Simulation summary

According to r2SCAN meta-GGA, tetragonal SnIn₃Au₄Sr₂ (P-4m2) has a distance to the convex hull of 35 meV per atom, a cohesion energy of 3.38 eV atom⁻¹, a DOS at EF of 0.39 per eV per atom, an unrenormalised electronic heat capacity coefficient of 9.3 mJ/(mol K²), a density ρ of 9.43 g/cm³ and a formation energy E_f calculated with spin–orbit coupling (SOC) of -0.614 eV atom⁻¹.

According to r2SCAN meta-GGA, orthorhombic DyAsO (Imm2) has a distance to the convex hull of 0.0 meV per atom, a DOS at EF of 0.13 per eV per atom, an unrenormalised electronic heat capacity coefficient of 0.90 mJ/(mol K²) and a density ρ of 7.65 g/cm³.

According to r2SCAN meta-GGA, orthorhombic ZnCu₃Sr₃ (Cmcm) has a distance to the convex hull of 50 meV per atom, a cohesion energy of 2.72 eV atom⁻¹, a DOS at EF of 0.43 per eV per atom, an unrenormalised electronic heat capacity coefficient of 7.07 mJ/(mol K²) and a density ρ of 4.94 g/cm³.

At the r2SCAN meta-GGA level, tetragonal Sn₄Pt₃ScLa₂ (P-4m2) shows a distance to the convex hull of 94 meV per atom, a cohesion energy of 5.16 eV atom⁻¹, a DOS at EF of 0.39 per eV per atom, an unrenormalised electronic heat capacity coefficient of 9.3 mJ/(mol K²), a density ρ of 9.75 g/cm³ and a formation energy E_f calculated with spin–orbit coupling (SOC) of -0.952 eV atom⁻¹.